At the r²SCAN level, Y5Ir2Bi in I4/mcm shows a conventional cell volume (Z = 4) of 831.7 Å³.
According to GGA-PBEsol, NiCu in R-3m has a unit-cell volume (hexagonal axes) of 129.5 Å³, a number of atoms in the cell of 12 and a volume per atom of 10.79 Å³.
At the GGA-PBE level, Hg2CrO4 in I4/mmm shows a volume of the conventional unit cell (14 atoms) of 183.3 Å³ and a volume per atom of 13.09 Å³.
According to GGA-PBEsol, Pd3Ti2Te4 in Cm has a volume of the conventional unit cell of 432.4 Å³ and a number of atoms in the cell of 18.
At the GGA-PBEsol level, LaCu2Si2 in Fmmm shows a conventional cell volume (20 atoms) of 331.4 Å³.
At the GGA-PBEsol level, YbPt5 in P6/mmm shows a unit cell volume of 105.4 Å³ and a number of atoms in the cell of 6.
According to GGA-PBE, TiSnS4 in Cmmm has a unit-cell volume of 267.0 Å³ and a number of formula units Z of 2.
At the MS2 level, Hf4GeC3 in Pm-3m shows a volume of the unit cell (8 atoms) of 113.1 Å³.
According to r²SCAN+rVV10, (NH4)2TiF6 in P-3m1 has a cell volume V (17 atoms) of 135.2 Å³ and a volume per atom of 7.950 Å³.
According to r²SCAN, LiSb(BO3)2 in P6_3/m has a conventional cell volume of 201.8 Å³, a number of atoms in the cell of 20 and a volume per atom of 10.09 Å³.
At the PBE0 level, Mg20PdZr9O40 in C2/m shows a unit cell volume of 1785 Å³ and a number of atoms in the cell of 140.
At the r²SCAN level, CaPt2As2 in P4/nmm shows a cell volume (10 atoms) of 192.6 Å³.
At the r²SCAN+D4 level, wurtzite BeO in P6_3mc shows a cell volume V of 27.16 Å³ and a number of atoms in the cell of 4.
At the OFR2 level, Ti6PdPt in Pm-3 shows a volume of the unit cell (Z = 1) of 125.5 Å³.
According to PET-OMAD-S (machine-learned potential), GaAlSb2 in C2/m has a volume of the unit cell of 181.4 Å³ and a number of formula units Z of 2.
At the PET-OMAD-S+D3(BJ) (machine-learned potential) level, Hf2P2S in P-3m1 (remark: doubtful: it relaxed to a cell whose proportions differ from the given one's by over 8%) shows a unit-cell volume (5 atoms) of 82.03 Å³.
At the r²SCAN+rVV10 level, LiCuNbBr7 in C2/m shows a cell volume (Z = 4) of 1080 Å³ and a volume per atom of 27.00 Å³.
At the r²SCAN level, PrCd3O5 in Cmcm shows a unit cell volume (Z = 4) of 495.4 Å³ and a volume per atom of 13.76 Å³.
According to PET-OMat-S (machine-learned potential), hcp Ag has a unit cell volume (2 atoms) of 35.70 Å³.
According to GGA-PBE, NiS in P4_2/m has a conventional cell volume (16 atoms) of 234.8 Å³.
At the GGA-PBE level, Ta2O5 in Pmm2 shows a volume of the unit cell of 178.6 Å³ and a number of atoms in the cell of 14.
According to GGA-PBEsol, BaAu3Bi3 in P6_3/m has a unit cell volume of 385.2 Å³ and a number of formula units Z of 2.
At the PET-MAD-S 1.6+D3(BJ) (machine-learned potential) level, CaF2 in Pmc2_1 shows a conventional cell volume (6 atoms) of 83.54 Å³.
At the SG4 level, ordered Mg0.5Zn0.5Pt3 in Fm-3m shows a unit cell volume (32 atoms) of 469.9 Å³.